Calculated properties

| Crystal | Symmetry | Method | Result |
|---|---|---|---|
| TaRuAl | Cmcm | HISS | conventional cell volume (Z = 4) 185.1 Å³ |
| ZnBi₂TiO₆ | P4mm | LDA | unit cell volume 129.0 Å³; number of formula units Z 1 |
| Pd4Pt4In | I4/mmm | HSE06 | volume of the conventional unit cell 277.1 Å³; number of atoms in the cell 18 |
| InBNSb | P3m1 | AM05 | conventional cell volume 68.12 Å³; number of formula units Z 1; volume per atom 17.03 Å³ |